First-principles data

Compound & Space group & Method & Result \\
\hline
GaSn$_{4}$ & No. 12 & r2SCAN & density of states at the Fermi energy including spin-orbit interaction 0.48 per eV per atom \\
CaMg$_{2}$Au$_{6}$ & No. 71 & r2SCAN & density of states at the Fermi energy including spin-orbit interaction 0.35 per eV per atom \\
ZrTiMoPt & F-43m & r2SCAN & density of states at the Fermi energy including spin-orbit interaction 0.39 per eV per atom \\
Ca$_{2}$Pt$_{6}$B & No. 225 & r2SCAN & density of states at the Fermi energy including spin-orbit interaction 0.45 per eV per atom; spin-orbit-corrected cohesive energy E$_{coh}$ 5.34 eV per atom \\
Y$_{5}$PtAg$_{2}$ & No. 55 & r2SCAN & density of states at the Fermi energy including spin-orbit interaction 0.92 per eV per atom \\
Ca$_{5}$Zn$_{2}$Bi$_{5}$ & No. 12 & r2SCAN+rVV10 & density of states at the Fermi energy including spin-orbit interaction 0.40 per eV per atom \\
MgIn$_{3}$Sn$_{4}$ & No. 123 & r2SCAN & density of states at the Fermi energy including spin-orbit interaction 0.43 per eV per atom \\
Hf$_{2}$C & No. 62 & r2SCAN & density of states at the Fermi energy including spin-orbit interaction 0.55 per eV per atom; spin-orbit-corrected cohesive energy E$_{coh}$ 7.27 eV per atom \\
Li4Pt2PbGe & P-4m2 & r2SCAN & density of states at the Fermi energy including spin-orbit interaction 0.34 per eV per atom \\
Th4SiPTe2 & P2/m, no. 10 & r2SCAN+rVV10 & density of states at the Fermi energy including spin-orbit interaction 0.64 per eV per atom \\
Ag3OsI2Br6 & C2/m & r2SCAN+rVV10 & density of states at the Fermi energy including spin-orbit interaction 0.33 per eV per atom \\
Zr$_{5}$RuSb$_{3}$ & No. 193 & r2SCAN & density of states at the Fermi energy including spin-orbit interaction 0.94 per eV per atom \\
Ta$_{2}$Nb$_{9}$ & No. 12 & r2SCAN & density of states at the Fermi energy including spin-orbit interaction 1.39 per eV per atom; spin-orbit-corrected cohesive energy E$_{coh}$ 6.57 eV per atom \\
Y2Al3Sn4 & Cmce & r2SCAN & density of states at the Fermi energy including spin-orbit interaction 0.33 per eV per atom \\
YPtGe & No. 62 & r2SCAN & density of states at the Fermi energy including spin-orbit interaction 0.39 per eV per atom \\
LuPtGe & No. 62 & r2SCAN & density of states at the Fermi energy including spin-orbit interaction 0.34 per eV per atom \\